Computed values

| Formula | Theory | Remark | Dielectric constant κ (static) |
|---|---|---|---|
| amorphous Ta0.61Si0.34Hf0.05O2.31 | r2SCAN | a learned potential made the glass | 12.167 |